First-principles data

Compound	Space group	Case	Theory	Remark	Result
ZnCd₅S₄Te₂	P1, triclinic	-	HLE16	-	calculated VBM–CBM gap 1.64 eV
RbNaLiAs	R3m, rhombohedral	-	r2SCAN+rVV10	-	shortest Li–As distance 2.73 angstrom; shortest Na–As distance 2.90 angstrom; shortest Rb–Na distance 3.37 angstrom
Cu₂PO₄	P-1, triclinic	-	HSE06	-	smallest eigenvalue of the electron effective-mass tensor 4.3 m_e; m_e* (heaviest direction) 9.4 m_e; electron DOS effective mass 3.2 m_e; effective conduction band density of states (300 K) 1.4e+20 cm^-3; effective mass of a hole (m*_h) 11 m_e; m_h* in the lightest direction 5.6 m_e
bixbyite In₂O₃	Ia-3, cubic	complex formed by a molybdenum atom occupying an indium lattice site and a vacancy on the indium sublattice (Mo_In–V_In)	PBE0	the host may rearrange around Mo_In–v_In(+3)	binding energy of the complex for (Mo_In-V_In) (q = +3) from Mo_In (q = +3) + V_In (q = 0) (energy cost of separating the pair) 1.22 eV
NbNiCo₄	F-43m, cubic	using the NbRhCo₄ cell parameters	PBEsol	-	net spin moment 0.73 Bohr magnetons per atom
Rb₂CuCl₄·2H₂O	P4₂/mnm, tetragonal	-	r2SCAN	-	energy above the ground-state hull 4 meV per atom; cohesive energy 3.33 eV/atom; mass density 2.94 g/cm3
K₂AgSb₃O₉	Pn-3, cubic	nitrogen atom occupying an oxygen lattice site (N_O), Wyck. 24h, x/a = 0.04, y/b = 0.09, z/c = 0.75, allowed chemical potentials that minimize the defect's E_f	r2SCAN with HSE06 band edges	-	formation energy ΔE_f with the Fermi level at the center of the bandgap 4.18 eV
Ti₂FeNiIr₂Ga₂	P-4m2, tetragonal	-	r2SCAN	-	volume per atom 13.5 Å³ per atom
AsSF	P2₁/m, monoclinic	fluorine self-interstitial (Fᵢ)	r2SCAN+rVV10 with HSE06 band edges	-	(-1/0) defect level above the top of the valence band 1.14 eV; (-1/0) defect level below the bottom of the conduction band 2.31 eV
Al₂TeO₆	P4₂/mnm, tetragonal	-	r2SCAN shifted to the HSE06 gap	-	energy at which direct absorption first reaches 1 per micrometre 5.08 eV; calculated absorption threshold measured from the band-gap energy 0.85 eV; energy at which direct absorption first reaches 10 per micrometre 5.87 eV; direct absorption coefficient at 589 nm 0.00 per μm; ideal solar cell efficiency for a 0.5 μm thick absorber with direct absorption only 0.0 %
TiTa5Ge3	R3	-0.8% biaxial strain in the (0001) plane	r2SCAN+SOC	-	calculated VBM–CBM gap 0.00 eV
CoV3O8	P1	-	r2SCAN+U	-	energy above the ground-state hull 78 meV per atom; mass density 2.15 g/cm3